Computed values

formula	symmetry	case	theory	remark	result
SrGe$_{2}$F$_{6}$	C2/c	-	r²SCAN	-	mean Bader charge (Sr) 1.76 e; mean Bader charge (Ge) 1.49 e; mean Bader charge (F) -0.79 e
ScAgSeS	R3m	-	HSE06+SOC	-	undoped conductivity over relaxation time (900 K) 0.00010 ×10¹⁸ per Ω m s
Mo$_{4}$ZrHfO$_{16}$	C2	-	GGA-PBEsol	-	onset of strong absorption (10 per μm) 3.336 eV; refractive index at 589 nm 2.599; extinction coefficient at 589 nm 0.000; refractive index at 193 nm 2.155
Ti4O3N	Pm-3m	-	r²SCAN	-	electrons per atom (filled shells, Ti 3d) 2.6; band centre from the Fermi level (filled shells, Ti 3d) -3.30 eV; electrons per atom (filled shells, O 2p) 5.0; band centre from the Fermi level (filled shells, O 2p) -7.85 eV; electrons per atom (filled shells, N 2p) 4.3; band centre from the Fermi level (filled shells, N 2p) -5.67 eV
AuNi$_{4}$Lu	F$\bar{4}$3m	-	r²SCAN	-	mean field temperature 192 K; Curie Weiss temperature 192 K
PtCu$_{2}$O$_{5}$	C2/c	-	r2SCAN+U	-	plasma frequency 0.38 eV; rms Fermi velocity 0.81 ×10⁵ m/s; resistivity times mean free path 290 ×10⁻¹⁶ Ω m²; lowest plasma frequency 0.27 eV; highest plasma frequency 0.49 eV; resistivity times mean free path along best axis 187 ×10⁻¹⁶ Ω m²
ZrScSb$_{2}$	I4$_{1}$/amd	-	r2SCAN+rVV10	-	permittivity at 633 nm (ε1) 8.0; permittivity at 633 nm (ε2) 13
TaZrSr$_{2}$O$_{6}$(20$\bar{1}$) surface	C2/m	top layer a half layer of Zr, then 2 O	r²SCAN	-	work function 2.5 eV
Zn$_{2}$Cd$_{2}$SeS$_{3}$	C2	-	r2SCAN+rVV10	-	lattice thermal conductivity along a at 300 K by the Boltzmann equation in r2SCAN 8.13 W/(m K); lattice thermal conductivity along b at 300 K by the Boltzmann equation in r2SCAN 7.49 W/(m K); lattice thermal conductivity along c at 300 K by the Boltzmann equation in r2SCAN 7.76 W/(m K); free path beyond which half of the heat is carried at 300 K by the Boltzmann equation in r2SCAN 188.4 nm; mean lattice thermal conductivity with one isotope of each element at 300 K by the Boltzmann equation in r2SCAN 7.92 W/(m K); share of the heat-carrying phonons' scattering that is by four-phonon collisions at 300 K by the Boltzmann equation in r2SCAN 17.7 %
TaTiFeO$_{6}$	P4$_{2}$nm	-	HSE06	-	sizes of the largest moments within atomic spheres (Fe) 4.07 μB
Be$_{2}$CdSe$_{3}$	Fdd2	-	AMSET without the carriers' screening of phonons (r2SCAN's bands fitted to HSE06's, with spin-orbit coupling)	-	share of polar phonons in the pure crystal's scattering of holes at 600 K 97 %; ratio of the best axis's peak power factor with holes at 600 K by AMSET to the worst axis's at that doping 2.7; peak power factor with holes at 600 K by AMSET along the best axis 8.9 μW/(cm K²); conductivity with 10¹⁹ holes per cm³ at 600 K by AMSET 19 S/cm; mobility with 10¹⁹ holes per cm³ at 600 K by AMSET 12 cm²/(V s)
Ga$_{4}$Pt$_{3}$RhLa$_{2}$	P$\bar{4}$m2	-	r²SCAN	-	absorption of a small sphere in water (400 to 700 nm) 21 μm²/μm³; absorption of a small sphere in water (700 to 1350 nm) 5.5 μm²/μm³
perovskite CoYbO$_{3}$	-	-	r2SCAN+U	-	net magnetic moment 0.2 μB per atom
ScFe8In4	I4/mmm	-	r²SCAN	-	net magnetic moment 1.6 μB per atom
TaSb2	C2/m	holes	r2SCAN+SOC	The undoped crystal's own electrons and holes change the coefficient by 10 μV/K or more up to 10²⁰ per cm³ at 300 K, up to 10²¹ at 600 K and up to 10²¹ at 900 K, and the second set's often at heavier doping and lower temperature too. Those values, of which some even have their sign reversed, hang on the overlap, and on giving electrons and holes the same relaxation time. HSE06 gives these bands no gap	highest power factor over relaxation time (300 K) 1.5 ×10¹⁰ W/(m K² s); highest power factor over relaxation time (600 K) 5.9 ×10¹⁰ W/(m K² s); highest power factor over relaxation time (900 K) 9.5 ×10¹⁰ W/(m K² s)
Ni$_{2}$Fe$_{3}$CrP$_{6}$O$_{24}$	R3	-	r2SCAN+U	-	elastic constant (C15) -0.4 GPa